Simulation summary

When hexagonal AlN (11-20)/HfO2 (011) [Pbca], fit 2 is calculated with r²SCAN+rVV10, the ideal work of separation (W_sep) is 2.15 J/m², the shortest interatomic distance across the interface is 1.80 Å and the interfacial dipole is 0.470 eV. When CuZn (110) on a WSi2 (110) substrate is calculated with r²SCAN+rVV10, the separation work is 3.04 J/m², the W_adh (upper limit 2 × metal surface energy) is 3.04 J/m², the contact angle θ is 28 degrees and the interlayer distance at the interface is 2.13 Å. When rhombohedral Bi2Te3 (0001)/cubic GaN (110) is calculated with r²SCAN+rVV10, the ideal work of separation (W_sep) is 0.360 J/m², the shortest interatomic distance across the interface is 2.95 Å and the interfacial dipole is -0.367 eV. When F-43m BeS(111)A on F-43m BAs(111)B, fit 4 is calculated with r²SCAN+rVV10, the ideal work of adhesion is 2.85 J/m² and the shortest interatomic distance across the interface is 2.06 Å. We ran r²SCAN+rVV10 on Ni (111) on a ZnO (11−20) substrate (remark: this method failed a lab check: a work of adhesion's change between two substrates) and found that its separation work is 1.76 J/m², its W_adh (upper limit 2 × metal surface energy) is 1.76 J/m² and its contact angle θ is 107 degrees. When P-4m2 Si3Ge(210) [diamond structure (310)] on I-42d AgAlSe2(110) is calculated with r²SCAN+rVV10, the ideal work of separation (W_sep) is 1.30 J/m², the shortest interatomic distance across the interface is 2.33 Å and the interfacial dipole is -0.0784 eV. We ran r²SCAN+rVV10 on tetragonal Ba2ZnN2 (101)/monoclinic V2O5 (001) and found that its ideal work of separation (W_sep) is 1.35 J/m², its shortest interatomic distance across the interface is 2.49 Å and its interfacial dipole is -5.69 eV. We ran r²SCAN+rVV10 on Fm-3m CeO2(111) on Fm-3m LiF(100) and found that its ideal work of separation (W_sep) is 0.449 J/m², its shortest interatomic distance across the interface is 2.04 Å and its interfacial dipole is 0.420 eV. When Cu(111) on Mg-ended KMgF3(001) (cubic perovskite structure) is calculated with r²SCAN+rVV10 (remark: this method failed a lab check: a work of adhesion's change between two substrates), the separation work is 0.49 J/m², the W_adh (upper limit 2 × metal surface energy) is 0.49 J/m² and the contact angle θ is 137 degrees. We ran r²SCAN+rVV10 on cubic NaF (100)/rhombohedral RbPrSe2 (10-14), fit 2 and found that its ideal work of separation (W_sep) is 0.380 J/m², its shortest interatomic distance across the interface is 2.52 Å and its interfacial dipole is -1.27 eV. We ran r²SCAN+rVV10 on Fd-3m Ge(111) on I-42d MgGeAs2(110) and found that its ideal work of separation (W_sep) is 1.35 J/m², its shortest interatomic distance across the interface is 2.43 Å and its interfacial dipole is 0.36 eV. When CuAu (101) on a NaCl (110) substrate is calculated with r²SCAN+rVV10 (remark: this method failed a lab check: a work of adhesion's change between two substrates), the separation work is 0.50 J/m², the W_adh (upper limit 2 × metal surface energy) is 0.50 J/m² and the contact angle θ is 130 degrees. We ran r²SCAN+rVV10 on full-Heusler Co2FeAl (110)/tetragonal InGaAs2 (112) [zincblende (110)] (remark: this method failed a lab check: work of separation) and found that its ideal work of separation (W_sep) is 2.17 J/m². When Fm-3m TiN(100) on P21/c Ba2TiO4(001) is calculated with r²SCAN+rVV10 (remark: this method failed a lab check: work of separation), the ideal work of separation (W_sep) is 0.692 J/m². We ran r²SCAN+rVV10 on cubic MnS (100)/cubic AlP (110) and found that its ideal work of separation (W_sep) is 0.54 J/m², its shortest interatomic distance across the interface is 2.34 Å and its interfacial dipole is -0.97 eV. When Pnnm OsP2(101) on P63/mmc CuAlO2(10-10) is calculated with r²SCAN+rVV10, the ideal work of separation (W_sep) is 0.930 J/m², the shortest interatomic distance across the interface is 1.70 Å and the interfacial dipole is 0.969 eV. We ran r²SCAN+rVV10 on body-centered cubic Nb (100)/rhombohedral Fe2O3 (01-12) (remark: this method failed a lab check: work of separation) and found that its ideal work of separation (W_sep) is 3.51 J/m². When trigonal PtSe2 (0001)/orthorhombic Ag3AsS4 (010) is calculated with r²SCAN+rVV10 (remark: this method failed a lab check: work of separation), the ideal work of separation (W_sep) is 0.398 J/m². We ran r²SCAN+rVV10 on F-43m BN(110) on Cmcm MgTi2O5(001), fit 3 and found that its ideal work of separation (W_sep) is 1.42 J/m², its shortest interatomic distance across the interface is 1.49 Å and its interfacial dipole is 1.66 eV. We ran r²SCAN+rVV10 on hexagonal Be (0001)/tetragonal SnO2 (100) (remark: this method failed a lab check: work of separation) and found that its ideal work of separation (W_sep) is 2.70 J/m². When tetragonal K2HgO2 (001)/cubic HfO2 (110) is calculated with r²SCAN+rVV10, the ideal work of separation (W_sep) is 0.73 J/m², the shortest interatomic distance across the interface is 2.12 Å and the interfacial dipole is -3.51 eV. When Pnma LaYO3(110) on 6H SiC(0001)B is calculated with r²SCAN+rVV10, the ideal work of separation (W_sep) is 2.48 J/m², the shortest interatomic distance across the interface is 1.61 Å and the interfacial dipole is -3.05 eV. We ran r²SCAN+rVV10 on cubic RuSi (100)/B1 CdO (100) and found that its ideal work of separation (W_sep) is 2.14 J/m² and its shortest interatomic distance across the interface is 1.77 Å. When Pnma YAlO3(100) on Fm-3m Rb2SnCl6(110) is calculated with r²SCAN+rVV10, the ideal work of separation (W_sep) is 0.538 J/m², the shortest interatomic distance across the interface is 2.73 Å and the interfacial dipole is 0.0346 eV. We ran r²SCAN+rVV10 on tetragonal Sn (100)/simple cubic Po (110), fit 3 and found that its ideal work of separation (W_sep) is 0.757 J/m², its shortest interatomic distance across the interface is 3.10 Å and its work function difference (Sn minus Po) is -0.505 eV. When orthorhombic WP2 (010)/hexagonal Ru (10-10) is calculated with r²SCAN+rVV10, the ideal work of separation (W_sep) is 3.83 J/m², the shortest interatomic distance across the interface is 2.18 Å and the work function difference (WP2 minus Ru) is 0.0631 eV. We ran r²SCAN+rVV10 on I-42d AgGaS2(103) on I-42m Ag2ZnSnS4(103) and found that its ideal work of separation (W_sep) is 1.34 J/m², its shortest interatomic distance across the interface is 2.26 Å and its interfacial dipole is 0.831 eV. When cubic Ge (110)/orthorhombic Na2PtO2 (001) is calculated with r²SCAN+rVV10, the ideal work of separation (W_sep) is 0.534 J/m², the shortest interatomic distance across the interface is 3.03 Å and the interfacial dipole is 2.00 eV. When hexagonal Zn (0001)/rhombohedral NaRhO2 (0001) is calculated with r²SCAN+rVV10 (remark: this method failed a lab check: work of separation), the ideal work of separation (W_sep) is 0.737 J/m². When Cmcm Fe3Al2Si4(010) on R-3m Bi3Se4(0001) is calculated with r²SCAN+rVV10, the ideal work of separation (W_sep) is 1.93 J/m², the shortest interatomic distance across the interface is 2.29 Å and the work function difference (Fe3Al2Si4 minus Bi3Se4) is -1.12 eV. We ran r²SCAN+rVV10 on Sb (0001) on a Nb-ended NbB2 (0001) substrate and found that its separation work is 2.04 J/m², its W_adh (upper limit 2 × metal surface energy) is 0.60 J/m², its contact angle θ is 0 degrees and its interlayer distance at the interface is 2.36 Å. We ran r²SCAN+rVV10 on monoclinic Sb2AsS2 (20-1)/cubic InP (100) and found that its ideal work of separation (W_sep) is 0.65 J/m², its shortest interatomic distance across the interface is 2.55 Å and its interfacial dipole is -0.25 eV.